Computed values

compound, symmetry, system, functional, remark, result, experiment
silicon dioxide, I-43m, "(1 1 0) facet, top layer a half-occupied layer of O, then 2 Si", r2SCAN meta-GGA, -, surface formation energy 1.5 J m-2, "SiO2 (amorphous, fused silica): mean surface energy 0.3 J/m² (approximate, solid-vapour)"
B4 Ba5 O14 Te1, P4/mnc, 300 K, r2SCAN meta-GGA, -, phonon frequency at 50% of cumulative κ_lat (grain size 100 nm) 52 1/cm; phonon frequency at 90% of cumulative κ_lat (grain size 100 nm) 304 1/cm, -
Au3 Cs2 Cu3 S4, P-3m1, (0001) facet, r2SCAN+rVV10, -, surface formation energy 0.3 J m-2, -
Ga1 Ge1 Se1, R-3m, -, HSE06 hybrid DFT, -, magnetic moment 0.0 μ_B/atom, -
beta-NbNO, -, -, r2SCAN+D3(BJ)-ATM, -, E_f -2.0 eV atom⁻¹, -
BaWO4, P21/c, at 300 K, r2SCAN meta-GGA, -, phonon frequency at 50% of cumulative κ_lat (grain size 100 nm) 45 1/cm; phonon frequency at 90% of cumulative κ_lat (grain size 100 nm) 339 1/cm, -
SnZnS2, -, sheet, TASK, doubtful, electron affinity 2.4 eV, -
Al2 Ga1 Pt8, Immm, -, r2SCAN meta-GGA, -, total DOS at the Fermi energy calculated with SOC 0.43 per eV per atom, -
Br3 C1 Cs4 N1, R3m, -, diffusion Monte Carlo on cohesion (with LDA's fixed nodes), -, DMC cohesive energy 3.67 eV atom⁻¹, -
melt-quenched amorphous 33.3In2O3-36HfO2-22.7SiO2-8GeO2 (mol%), -, -, r2SCAN+rVV10, a learned potential made the glass, average Born effective charge of Ge 3.47 e; average Born effective charge of Hf 4.84 e; average Born effective charge of In 3.32 e; average Born effective charge of O -2.14 e; average Born effective charge of Si 3.37 e, -
hexagonal barium monoaluminate, P63, -, r2SCAN meta-GGA, -, spontaneous polarization 0.0 μC/cm2; upper bound on the polarization switching barrier 0.5 meV atom⁻¹; polar well depth ΔE per atom (upper bound) 0.5 meV atom⁻¹; nonpolar reference energy per atom above the polar state 0.5 meV atom⁻¹, -
Al1 Co1 Fe14, R3m, elements: metals, r2SCAN meta-GGA, -, ΔE for the lowest-energy site swap of two unlike atoms -0.29 eV, -
Eu1 La1 Pd2, Amm2, -, r2SCAN meta-GGA, -, saturation magnetic polarisation Js 0.83 T; spin polarization at the Fermi level 33 %, -
GaPSeS3, P1, Si on Ga's site, HSE06 hybrid DFT, -, (+/0) charge transition level above the VBM 2.37 eV; (+/0) charge transition level below the CBM 0.77 eV; (0/-) charge transition level above the VBM 2.71 eV; (0/-) charge transition level below the CBM 0.42 eV, -
Mo1 Si1 Tc2, Fm-3m, H interstitial (H_i), revTPSS, -, H-induced change in net cell magnetic moment (one atom added) 0.00 μ_B, -
YRh4B4, P42/nmc, "neutral Rh vacancy, Rh-rich", r2SCAN meta-GGA, -, unrelaxed E_form 2.68 eV; change in total magnetization 0.0 μ_B, -